Computed values

Sc2Rh4GaAl (P4/mmm, No. 123); DFT (r2SCAN); E above hull 0.0 meV per atom; E_coh 5.63 eV/atom; electronic DOS g(EF) 0.12 per eV per atom; bare Sommerfeld coefficient 2.24 mJ/(mol K²); calculated density 8.40 g/cm^3
Ca2GaN (Cmcm, No. 63); DFT (r2SCAN); E above hull 56 meV per atom; E_coh 3.72 eV/atom; electronic DOS g(EF) 0.31 per eV per atom; bare Sommerfeld coefficient 2.88 mJ/(mol K²); calculated density 3.35 g/cm^3
Y2Pt3Si (R-3m, No. 166); DFT (r2SCAN); E above hull 109 meV per atom; E_coh 6.19 eV/atom; electronic DOS g(EF) 0.34 per eV per atom; bare Sommerfeld coefficient 4.86 mJ/(mol K²); calculated density 12.17 g/cm^3; E_form (SOC) -1.179 eV/atom
Dy3Ni13B2 (P6/mmm); DFT (r2SCAN); E above hull 3 meV per atom; electronic DOS g(EF) 0.51 per eV per atom; bare Sommerfeld coefficient 21.8 mJ/(mol K²); calculated density 9.43 g/cm^3; net magnetic moment excluding 4f moments 0.00 μB per formula unit